Al1 B2 Bi1 O6 in C2, monoclinic
functional: r2SCAN meta-GGA
B/G: 1.45
longitudinal sound velocity: 3.61 km s⁻¹
vt: 2.16 km s⁻¹
Debye velocity: 2.39 km s⁻¹
θ_Debye: 299 K
minimum lattice thermal conductivity κ_min: 0.78 W/m·K

Cu2 Se3 Zr1 in C2/m, monoclinic
functional: r2SCAN meta-GGA
B/G: 2.15
longitudinal sound velocity: 3.76 km s⁻¹
vt: 2.02 km s⁻¹
Debye velocity: 2.25 km s⁻¹
θ_Debye: 242 K
minimum lattice thermal conductivity κ_min: 0.57 W/m·K

Ge2 S3 Sb1 Sc6 in C2/m, monoclinic
functional: r2SCAN meta-GGA
remark: metallic, and in good metals electrons carry most of the heat
B/G: 1.54
longitudinal sound velocity: 5.99 km s⁻¹
vt: 3.54 km s⁻¹
Debye velocity: 3.92 km s⁻¹
θ_Debye: 428 K
minimum lattice thermal conductivity κ_min: 0.98 W/m·K

Cl1 N1 Si1 in Pca2_1, orthorhombic
functional: r2SCAN+rVV10
B/G: 1.28
longitudinal sound velocity: 5.64 km s⁻¹
vt: 3.49 km s⁻¹
Debye velocity: 3.85 km s⁻¹
θ_Debye: 443 K
minimum lattice thermal conductivity κ_min: 1.0 W/m·K

Mg4Zn in I4/m
functional: r2SCAN meta-GGA
remark: metallic, and in good metals electrons carry most of the heat
B/G: 3.64
longitudinal sound velocity: 4.74 km s⁻¹
vt: 2.13 km s⁻¹
Debye velocity: 2.40 km s⁻¹
θ_Debye: 261 K
minimum lattice thermal conductivity κ_min: 0.67 W/m·K

Cr1 S6 Ti2 Zr1 in R3, rhombohedral
functional: r2SCAN meta-GGA
B/G: 1.82
longitudinal sound velocity: 6.38 km s⁻¹
vt: 3.59 km s⁻¹
Debye velocity: 4.00 km s⁻¹
θ_Debye: 447 K
minimum lattice thermal conductivity κ_min: 1.1 W/m·K

Ag2 Al1 La2 in C2/m, monoclinic
functional: r2SCAN meta-GGA
remark: metallic, and in good metals electrons carry most of the heat
B/G: 4.15
longitudinal sound velocity: 3.29 km s⁻¹
vt: 1.40 km s⁻¹
Debye velocity: 1.59 km s⁻¹
θ_Debye: 159 K
minimum lattice thermal conductivity κ_min: 0.38 W/m·K

Ca1 Cu4 Rh2 in I4/mmm, tetragonal
functional: r2SCAN meta-GGA
remark: metallic, and in good metals electrons carry most of the heat
B/G: 2.65
longitudinal sound velocity: 5.06 km s⁻¹
vt: 2.54 km s⁻¹
Debye velocity: 2.85 km s⁻¹
θ_Debye: 347 K
minimum lattice thermal conductivity κ_min: 0.95 W/m·K

Cs1 Mo6 Te7 in R-3, rhombohedral
functional: r2SCAN+rVV10
remark: metallic, and in good metals electrons carry most of the heat
B/G: 2.75
longitudinal sound velocity: 2.76 km s⁻¹
vt: 1.37 km s⁻¹
Debye velocity: 1.53 km s⁻¹
θ_Debye: 151 K
minimum lattice thermal conductivity κ_min: 0.33 W/m·K

Ag5 Ca6 Sb1 in Immm, orthorhombic
functional: r2SCAN meta-GGA
remark: metallic, and in good metals electrons carry most of the heat
B/G: 1.90
longitudinal sound velocity: 3.81 km s⁻¹
vt: 2.12 km s⁻¹
Debye velocity: 2.36 km s⁻¹
θ_Debye: 238 K
minimum lattice thermal conductivity κ_min: 0.51 W/m·K

Na2 P2 Si1 in Ibam, orthorhombic
functional: r2SCAN meta-GGA
B/G: 2.35
longitudinal sound velocity: 5.13 km s⁻¹
vt: 2.67 km s⁻¹
Debye velocity: 2.99 km s⁻¹
θ_Debye: 319 K
minimum lattice thermal conductivity κ_min: 0.75 W/m·K

PbSb2O6-type SrSb2O6
functional: r2SCAN meta-GGA
B/G: 2.03
longitudinal sound velocity: 5.58 km s⁻¹
vt: 3.04 km s⁻¹
Debye velocity: 3.40 km s⁻¹
θ_Debye: 414 K
minimum lattice thermal conductivity κ_min: 1.1 W/m·K

Ga3 In2 Zn2 in C2/m, monoclinic
functional: r2SCAN meta-GGA
remark: metallic, and in good metals electrons carry most of the heat
B/G: 5.11
longitudinal sound velocity: 3.14 km s⁻¹
vt: 1.24 km s⁻¹
Debye velocity: 1.40 km s⁻¹
θ_Debye: 155 K
minimum lattice thermal conductivity κ_min: 0.43 W/m·K

Ba2 O3 Zn1 in C2/c, monoclinic
functional: r2SCAN meta-GGA
B/G: 2.27
longitudinal sound velocity: 4.63 km s⁻¹
vt: 2.44 km s⁻¹
Debye velocity: 2.73 km s⁻¹
θ_Debye: 313 K
minimum lattice thermal conductivity κ_min: 0.79 W/m·K

Pd9AlSn2 in P4/mmm
functional: r2SCAN meta-GGA
remark: metallic, and in good metals electrons carry most of the heat
B/G: 3.41
longitudinal sound velocity: 4.67 km s⁻¹
vt: 2.15 km s⁻¹
Debye velocity: 2.42 km s⁻¹
θ_Debye: 289 K
minimum lattice thermal conductivity κ_min: 0.80 W/m·K

C2H10CdCl4N2 in P2_1/c, monoclinic
functional: r2SCAN+rVV10
B/G: 3.25
longitudinal sound velocity: 4.22 km s⁻¹
vt: 1.97 km s⁻¹
Debye velocity: 2.22 km s⁻¹
θ_Debye: 289 K
minimum lattice thermal conductivity κ_min: 0.87 W/m·K

Ca3 Ni2 Si4 in C2/m, monoclinic
functional: r2SCAN meta-GGA
remark: metallic, and in good metals electrons carry most of the heat
B/G: 1.66
longitudinal sound velocity: 6.59 km s⁻¹
vt: 3.81 km s⁻¹
Debye velocity: 4.22 km s⁻¹
θ_Debye: 466 K
minimum lattice thermal conductivity κ_min: 1.1 W/m·K

La2 Mg1 N1 in R3m, rhombohedral
functional: r2SCAN+rVV10
remark: metallic, and in good metals electrons carry most of the heat
B/G: 2.02
longitudinal sound velocity: 3.82 km s⁻¹
vt: 2.09 km s⁻¹
Debye velocity: 2.33 km s⁻¹
θ_Debye: 234 K
minimum lattice thermal conductivity κ_min: 0.51 W/m·K

Ga2 Ir3 Sr1 in P6/mmm, hexagonal
functional: r2SCAN meta-GGA
remark: metallic, and in good metals electrons carry most of the heat
B/G: 2.00
longitudinal sound velocity: 4.69 km s⁻¹
vt: 2.57 km s⁻¹
Debye velocity: 2.87 km s⁻¹
θ_Debye: 327 K
minimum lattice thermal conductivity κ_min: 0.80 W/m·K

B1 O20 P5 Sr6 in I-4c2, tetragonal
functional: r2SCAN meta-GGA
B/G: 2.06
longitudinal sound velocity: 5.76 km s⁻¹
vt: 3.13 km s⁻¹
Debye velocity: 3.49 km s⁻¹
θ_Debye: 429 K
minimum lattice thermal conductivity κ_min: 1.1 W/m·K

HfTaNiSi2 in C2/m
functional: r2SCAN meta-GGA
remark: metallic, and in good metals electrons carry most of the heat
B/G: 1.84
longitudinal sound velocity: 5.70 km s⁻¹
vt: 3.20 km s⁻¹
Debye velocity: 3.56 km s⁻¹
θ_Debye: 433 K
minimum lattice thermal conductivity κ_min: 1.1 W/m·K

Sb1 V1 in Pnma, orthorhombic
functional: r2SCAN meta-GGA
B/G: 1.44
longitudinal sound velocity: 4.73 km s⁻¹
vt: 2.84 km s⁻¹
Debye velocity: 3.14 km s⁻¹
θ_Debye: 341 K
minimum lattice thermal conductivity κ_min: 0.77 W/m·K

Ge4 Ni2 Ti1 Zr1 in P4mm, tetragonal
functional: r2SCAN meta-GGA
remark: metallic, and in good metals electrons carry most of the heat
B/G: 1.65
longitudinal sound velocity: 5.67 km s⁻¹
vt: 3.28 km s⁻¹
Debye velocity: 3.64 km s⁻¹
θ_Debye: 436 K
minimum lattice thermal conductivity κ_min: 1.1 W/m·K

Ba3 Ge2 O8 Zn1 in P-3m1, trigonal
functional: r2SCAN meta-GGA
B/G: 2.42
longitudinal sound velocity: 5.03 km s⁻¹
vt: 2.60 km s⁻¹
Debye velocity: 2.91 km s⁻¹
θ_Debye: 351 K
minimum lattice thermal conductivity κ_min: 0.94 W/m·K

Au1 Ba5 O1 P2 in Cmc2_1, orthorhombic
functional: r2SCAN+rVV10
remark: metallic, and in good metals electrons carry most of the heat
B/G: 2.82
longitudinal sound velocity: 2.96 km s⁻¹
vt: 1.45 km s⁻¹
Debye velocity: 1.63 km s⁻¹
θ_Debye: 155 K
minimum lattice thermal conductivity κ_min: 0.33 W/m·K

Ag7 Au3 Ga1 in P3m1, trigonal
functional: r2SCAN meta-GGA
remark: metallic, and in good metals electrons carry most of the heat
B/G: 4.10
longitudinal sound velocity: 3.38 km s⁻¹
vt: 1.45 km s⁻¹
Debye velocity: 1.64 km s⁻¹
θ_Debye: 186 K
minimum lattice thermal conductivity κ_min: 0.51 W/m·K

Ba3 In2 Se6 in C2/c, monoclinic
functional: r2SCAN+rVV10
B/G: 1.94
longitudinal sound velocity: 3.16 km s⁻¹
vt: 1.75 km s⁻¹
Debye velocity: 1.95 km s⁻¹
θ_Debye: 183 K
minimum lattice thermal conductivity κ_min: 0.37 W/m·K

C5 Hf8 in R-3m, rhombohedral
functional: r2SCAN meta-GGA
remark: metallic, and in good metals electrons carry most of the heat
B/G: 1.55
longitudinal sound velocity: 5.15 km s⁻¹
vt: 3.03 km s⁻¹
Debye velocity: 3.36 km s⁻¹
θ_Debye: 403 K
minimum lattice thermal conductivity κ_min: 1.0 W/m·K

Gd3 Ni1 in Pnma, orthorhombic
functional: r2SCAN meta-GGA
remark: metallic, and in good metals electrons carry most of the heat
B/G: 2.13
longitudinal sound velocity: 3.02 km s⁻¹
vt: 1.62 km s⁻¹
Debye velocity: 1.81 km s⁻¹
θ_Debye: 179 K
minimum lattice thermal conductivity κ_min: 0.39 W/m·K

Al1 C1 O1 Sc1 in P6_3mc, hexagonal
functional: r2SCAN meta-GGA
B/G: 1.45
longitudinal sound velocity: 9.97 km s⁻¹
vt: 5.98 km s⁻¹
Debye velocity: 6.62 km s⁻¹
θ_Debye: 870 K
minimum lattice thermal conductivity κ_min: 2.4 W/m·K

Co2Pd2Pt3 in C2/m
functional: r2SCAN meta-GGA
remark: metallic, and in good metals electrons carry most of the heat
B/G: 2.71
longitudinal sound velocity: 4.59 km s⁻¹
vt: 2.28 km s⁻¹
Debye velocity: 2.56 km s⁻¹
θ_Debye: 315 K
minimum lattice thermal conductivity κ_min: 0.87 W/m·K

CoPtGe2 in P21/m
functional: r2SCAN meta-GGA
remark: metallic, and in good metals electrons carry most of the heat
B/G: 1.99
longitudinal sound velocity: 4.99 km s⁻¹
vt: 2.74 km s⁻¹
Debye velocity: 3.05 km s⁻¹
θ_Debye: 372 K
minimum lattice thermal conductivity κ_min: 0.98 W/m·K